Computed values

Calculations on MgAu6Ga in P4/mmm, tetragonal with r2SCAN yield an energy above hull (E_hull) of 64 meV per atom, a cohesive energy (E_coh) of 3.34 eV per atom, a DOS at the Fermi level of 0.36 per eV per atom, a Sommerfeld parameter γ from the bare DOS at EF of 6.72 mJ/(mol K²), a density of 15.35 g/cm^3 and a formation energy per atom including spin-orbit coupling of -0.208 eV per atom.

Calculations on CaY2S3 in Immm, orthorhombic with r2SCAN yield an energy above hull (E_hull) of 17 meV per atom, a cohesive energy (E_coh) of 5.51 eV per atom, a DOS at the Fermi level of 0.34 per eV per atom, a Sommerfeld parameter γ from the bare DOS at EF of 4.80 mJ/(mol K²) and a density of 4.04 g/cm^3.

Calculations on Ba3Bi2ScO9 in P-3m1, trigonal with r2SCAN yield an energy above hull (E_hull) of 25 meV per atom, a cohesive energy (E_coh) of 5.11 eV per atom, a DOS at the Fermi level of 0.14 per eV per atom, a Sommerfeld parameter γ from the bare DOS at EF of 4.8 mJ/(mol K²), a density of 7.33 g/cm^3 and a formation energy per atom including spin-orbit coupling of -2.361 eV per atom.

Calculations on Li4TaO4 in I4/m with r2SCAN yield an energy above hull (E_hull) of 105 meV per atom, a cohesive energy (E_coh) of 5.22 eV per atom, a DOS at the Fermi level of 0.03 per eV per atom, a Sommerfeld parameter γ from the bare DOS at EF of 0.63 mJ/(mol K²), a density of 4.77 g/cm^3 and a formation energy per atom including spin-orbit coupling of -2.368 eV per atom.